Calculated properties

## CrAuSn4 in P4/mcc
r2SCAN meta-GGA results
magnetic moment: 0.00 μB per atom